We ran r2SCAN+D3(BJ) on MgNaRbO2 (C2/c) and found that its unit cell volume is 310.2 Å³ and its number of atoms in the cell is 20.
We ran MACE-MPA-0 (machine-learned potential) on Sc8Te5S3Se2 (P1) and found that its unit cell volume is 436.4 Å³, its number of formula units Z is 1 and its volume per atom is 24.25 Å³.
When MnZn13 (C2/m) is calculated with DFT-r2SCAN, the unit cell volume is 403.8 Å³ and the number of atoms in the cell is 28.
When VCoP2 (P63/mmc) is calculated with DFT-PBE, the unit cell volume (Z = 2) is 101.9 Å³.
We ran DFT-r2SCAN on CdPbSTe (R3m) and found that its unit cell volume (hexagonal axes) is 394.2 Å³, its number of atoms in the cell is 12 and its volume per atom is 32.85 Å³.
When RuNaCs2F6 (Fm-3m) is calculated with DFT-r2SCAN, the unit cell volume (40 atoms) is 670.4 Å³.
We ran HISS on MgPtZn (Pm) and found that its unit cell volume (6 atoms) is 92.41 Å³.
When FeGa6Ge2 (P-62m) is calculated with optPBE-vdW, the unit cell volume is 158.2 Å³ and the number of atoms in the cell is 9.